First-principles data

* K2Au3 (R-3m): r²SCAN crystal density 8.20 g/cm³, energy relative to competing phases 53 meV/atom, atomization energy per atom 2.71 eV atom⁻¹, density of states at the Fermi level 0.24 per eV per atom
* tetragonal Zr4CuGe (I422): r²SCAN crystal density 7.06 g/cm³, energy relative to competing phases 28 meV/atom, atomization energy per atom 5.53 eV atom⁻¹, density of states at the Fermi level 1.21 per eV per atom
* hexagonal antiperovskite Ba3SbN (P63/mmc): HSE06 calculated bandgap energy 1.50 eV
* AuCuAl (F-43m): PBE mean density of states in a window of roughly ±0.2 eV centred on EF 0.355 states/eV per atom, Fermi velocity averaged over the Fermi surface 11.82 10⁵ m/s
* beta-GaSe: r²SCAN (remark: doubtful) me* 0.13 m_0; vs experimental value: electron mass = 1.6 m_e (hexagonal, along c)
* cubic MgZrF6, at 5 GPa: HSE06@PBE calculated bandgap energy 9.68 eV
* La4Mg2RuSi3 (Immm), no spin: r²SCAN crystal density 5.20 g/cm³, atomization energy per atom 4.49 eV atom⁻¹, density of states at the Fermi level 0.46 per eV per atom
* cubic MgPdIn (F-43m), wavelength: 633, thickness: 10: PBEsol, from the optical spectrum conduction-electron plasma energy 7.57 eV